DFT results

Within r²SCAN, CuSc6S5 (C2/m) is found to have a nearest neighbours (Cu–Sc) of 2.58 Å and a nearest neighbours (Sc–S) of 2.61 Å.